Task: estimate the r²SCAN with HSE06 band edges result for N_i in ZnBa2N2 [I4/mmm].
Answer: zero-phonon transition energy for hole capture by the q = -1 defect 0.78 eV, reorganisation energy λ for hole capture by a centre of charge -1 0.38 eV, mean phonon energy Eph for capture of a hole by the -1 charge state 79 meV and classical barrier height Eb for nonradiative h⁺ capture at q = -1 0.10 eV

Q: What does HSE give for O vacancy in monoclinic ZrO2 [P21/c] (site 4e at 0.43 0.17 0.66) (remark: further charges may be stable)?
A: The zero-phonon transition energy for hole capture by the q = +1 defect is 3.72 eV, the reorganisation energy λ for hole capture by a centre of charge +1 is 1.18 eV, the mean phonon energy Eph for capture of a hole by the +1 charge state is 54 meV, the lower-bound estimate of the Huang–Rhys parameter S for hole trapping in charge state +1 is 22.0, the classical barrier height Eb for nonradiative h⁺ capture at q = +1 is 1.36 eV and the luminescence peak if a centre of charge +1 captures a hole radiatively is 2.54 eV.

Task: estimate the r²SCAN with HSE06 band edges result for Fe on Li's site in NaLi3SiO4 [I41/a] (site 16f at 0.0 0.39 0.32).
Answer: zero-phonon energy for electron capture at a centre of charge +2 4.42 eV, Franck-Condon shift dFC for capture of an electron by a center of charge +2 1.33 eV, mean phonon energy of the q → q − 1 electron-capture transition with q = +2 77 meV, S (Huang–Rhys, lower bound) for e⁻ capture at q = +2 17.3, classical barrier height Eb for radiationless electron capture at defect charge +2 1.80 eV and PL peak position for radiative electron capture by the +2 charge state 3.09 eV

Q: What does r²SCAN with HSE06 band edges give for P_N in orthorhombic Zr3N4 (Wyck. 4c, x/a = 0.36, y/b = 0.25, z/c = 0.48)?
A: The zero-phonon energy for electron capture at a centre of charge +2 is 1.09 eV.

Task: estimate the r²SCAN with HSE06 band edges result for Va_Mg in Mg3P2 [Ia-3] (remark: further charges may be stable).
Answer: zero-phonon energy for electron capture at a centre of charge -1 1.19 eV, Franck-Condon shift dFC for capture of an electron by a center of charge -1 0.35 eV, mean phonon energy of the q → q − 1 electron-capture transition with q = -1 37 meV, S (Huang–Rhys, lower bound) for e⁻ capture at q = -1 9.3, classical barrier height Eb for radiationless electron capture at defect charge -1 0.51 eV and PL peak position for radiative electron capture by the -1 charge state 0.84 eV

Task: estimate the r²SCAN with HSE06 band edges result for C_O in Si5O25P6 [R-3] (at (0.08, 0.87, 0.14), Wyckoff 18f).
Answer: zero-phonon transition energy for hole capture by the q = -1 defect 4.63 eV, reorganisation energy λ for hole capture by a centre of charge -1 2.82 eV, mean phonon energy Eph for capture of a hole by the -1 charge state 53 meV, lower-bound estimate of the Huang–Rhys parameter S for hole trapping in charge state -1 53.7, classical barrier height Eb for nonradiative h⁺ capture at q = -1 0.29 eV and luminescence peak if a centre of charge -1 captures a hole radiatively 1.81 eV

Task: estimate the r²SCAN+rVV10 with HSE06 band edges result for Va_Te in Al2CaTe4 [P4/nbm].
Answer: zero-phonon energy for electron capture at a centre of charge +2 1.06 eV, Franck-Condon shift dFC for capture of an electron by a center of charge +2 0.90 eV, mean phonon energy of the q → q − 1 electron-capture transition with q = +2 7 meV, S (Huang–Rhys, lower bound) for e⁻ capture at q = +2 138.6 and classical barrier height Eb for radiationless electron capture at defect charge +2 0.01 eV

Task: estimate the r²SCAN with HSE06 band edges result for Li on Mg's site in MgZnS2 [Pmc21].
Answer: zero-phonon energy for electron capture at a centre of charge 0 3.08 eV, Franck-Condon shift dFC for capture of an electron by a center of charge 0 0.67 eV, mean phonon energy of the q → q − 1 electron-capture transition with q = 0 29 meV, S (Huang–Rhys, lower bound) for e⁻ capture at q = 0 23.4, classical barrier height Eb for radiationless electron capture at defect charge 0 2.17 eV and PL peak position for radiative electron capture by the 0 charge state 2.41 eV